Calculated properties

When cubic CrAsS (space group P2₁3, cubic) is calculated with DFT-r2SCAN, the total spin moment is 3.0 μB per formula unit.
We ran r2SCAN+U on double perovskite IrCoLa₂O₆ and found that its total spin moment is 4.0 μB per formula unit.
We ran DFT-r2SCAN on antiperovskite SnFe₃C (space group Pm3̄m, cubic) and found that its total spin moment is 0.00 μB per formula unit.
When tetragonal LaCaNa₆Te₂ (space group P4/nmm, tetragonal) is calculated with DFT-r2SCAN, the total spin moment is 0.00 μB per formula unit.
When tetragonal Pd₈Fe (space group I4/mmm, tetragonal) is calculated with DFT-PBEsol, the total spin moment is 5.68 μB per formula unit.
When zinc-blende ZnSe (space group F-43m) is calculated with DFT-HSE06, the total spin moment is 0.00 μB per formula unit.
We ran DFT-r2SCAN on perovskite ErLaO₃ (remark: 4f moments left out) and found that its total spin moment is 0.00 μB per formula unit.
When tetragonal MnCuS₂ (space group I4̄2d, tetragonal) is calculated with DFT-r2SCAN, the total spin moment is 4.0 μB per formula unit.
When monoclinic WIn₃O₆ (space group P2/m, monoclinic) is calculated with DFT-r2SCAN, the total spin moment is 0.00 μB per formula unit.
We ran BLYP on trigonal ZnMn₂As₂ (space group P3̄m1, trigonal) (remark: in its own antiferromagnetic order) and found that its total spin moment is 0.00 μB per formula unit.
We ran r2SCAN+rVV10 on monoclinic SnRh₂Te (space group P2₁, monoclinic) and found that its total spin moment is 0.00 μB per formula unit.
When AcRh2Sn2 (space group P4/nmm) is calculated with DFT-r2SCAN, the total spin moment is 0.00 μB per formula unit.
We ran r2SCAN+rVV10 on hexagonal AlAg (space group P6̄m2, hexagonal) and found that its total spin moment is 0.00 μB per formula unit.
When trigonal AcLaCs₂O₄ (space group P3̄m1, trigonal) is calculated with DFT-r2SCAN, the total spin moment is 0.00 μB per formula unit.
When orthorhombic CuYBaTe₂Se (space group Cmcm, orthorhombic) is calculated with r2SCAN+rVV10, the total spin moment is 0.00 μB per formula unit.
We ran DFT-r2SCAN on orthorhombic FeMoCa (space group Pmmn, orthorhombic) (remark: the magnetic order is undecided) and found that its total spin moment is 0.00 μB per formula unit.